First-principles data

Formula & Symmetry & Theory & Reflectivity (450 nm) [%] & Reflectivity (550 nm) [%] & Reflectivity (633 nm) [%] & Reflectivity (650 nm) [%] \\
\hline
Zr$_4$YN$_4$ & I4/m & DFT (r2SCAN) & 51 & 64 & 63 & 63 \\
Pt2HfSn & Cmcm & DFT (r2SCAN) & 48 & 51 & 51 & 51 \\
SnAgRh$_2$ & Fm$\bar{3}$m & DFT (r2SCAN) & 46 & 54 & 59 & 59 \\
BaAu2AlSe4 & I222 & r2SCAN+rVV10 & 24 & 23 & 19 & 19 \\
AlFeSr$_2$O$_6$ & P4/mmm & r2SCAN+U & 31 & 23 & 17 & 17 \\
ZnNi$_4$Ca & P$\bar{6}$m2 & DFT (r2SCAN) & 54 & 61 & 65 & 65 \\
Ga$_3$IrY$_3$Si$_2$ & P$\bar{6}$2m & DFT (r2SCAN) & 52 & 48 & 55 & 55 \\
SnSr$_2$GeN & P2$_1$/m & r2SCAN+rVV10 & 38 & 36 & 38 & 38 \\